* SrTa2O6 in C2/m: r2SCAN shifted to the HSE06 gap RI at 589 nm (along b) 1.88, refractive index at 589 nm at 12° to the c axis 1.90, refractive index at 589 nm in a direction 37° from the a axis 2.02
* CaTi2O2(PO4)2 in Fdd2: r2SCAN shifted to the HSE06 gap index of refraction along a at a wavelength of 589 nm 2.07, RI at 589 nm (along b) 1.84, index of refraction along c at a wavelength of 589 nm 1.95
* Rb2SrThS4 in P2/m: r2SCAN+rVV10 shifted to the HSE06 gap refractive index at 589 nm at 38° to the c axis 2.10, RI at 589 nm (along b) 2.19, refractive index at 589 nm in a direction 20° from the a axis 2.21
* CoV2O6 in Amm2: r2SCAN+U shifted to the HSE06 gap index of refraction along a at a wavelength of 589 nm 2.18, RI at 589 nm (along b) 2.11, index of refraction along c at a wavelength of 589 nm 2.20
* KLiUTe3 in Cmcm: r2SCAN+rVV10 shifted to the HSE06 gap index of refraction along a at a wavelength of 589 nm 3.26, RI at 589 nm (along b) 2.60, index of refraction along c at a wavelength of 589 nm 3.84
* NaCuSc2Cl8 in P-1: r2SCAN+rVV10 shifted to the HSE06 gap refractive index at 589 nm nearly normal to the bc plane 1.79, refractive index at 589 nm nearly normal to the ab plane 1.87, refractive index at 589 nm in a direction 12° from the b axis 1.99
* ZnSiSb2 in I-42d: r2SCAN+rVV10 shifted to the HSE06 gap n_o(589 nm) 5.26, index of refraction along c at a wavelength of 589 nm 5.39
* CuCoCrO4 in P4122: r2SCAN+U shifted to the HSE06 gap n_o(589 nm) 2.97, index of refraction along c at a wavelength of 589 nm 3.05
* C15H18F2O4 in P21: r2SCAN+rVV10 shifted to the HSE06 gap refractive index at 589 nm at 43° to the c axis 1.59, RI at 589 nm (along b) 1.67, refractive index at 589 nm in a direction 20° from the a axis 1.70
* K4ReO5 in I4: r2SCAN shifted to the HSE06 gap n_o(589 nm) 2.26, index of refraction along c at a wavelength of 589 nm 1.83
* CsNa2VSe4 in I-42m: r2SCAN+rVV10 shifted to the HSE06 gap n_o(589 nm) 2.79, index of refraction along c at a wavelength of 589 nm 2.87
* Na2HoTmS4 in P2/m: r2SCAN shifted to the HSE06 gap index of refraction at 589 nm for light polarized perpendicular to the ab-plane 2.22, RI at 589 nm (along b) 2.36, index of refraction along a at a wavelength of 589 nm 2.36
* Na2CaP2O7 in P-1: r2SCAN shifted to the HSE06 gap refractive index at 589 nm in a direction 22° from the b axis 1.55, refractive index at 589 nm in a direction 36° from the a axis 1.56, refractive index at 589 nm in a direction 54° from the a axis 1.56
* RbCoIrCl6 in C2: r2SCAN+U+rVV10 shifted to the HSE06 gap index of refraction along c at a wavelength of 589 nm 1.82, index of refraction along a at a wavelength of 589 nm 1.87, RI at 589 nm (along b) 1.88
* RbNaAgSb in P21/m: r2SCAN+rVV10 shifted to the HSE06 gap refractive index at 589 nm in a direction 22° from the a axis 3.00, RI at 589 nm (along b) 3.48, refractive index at 589 nm at 38° to the c axis 4.03
* FrMgGaF6 in Imma: r2SCAN shifted to the HSE06 gap index of refraction along a at a wavelength of 589 nm 1.49, RI at 589 nm (along b) 1.48, index of refraction along c at a wavelength of 589 nm 1.49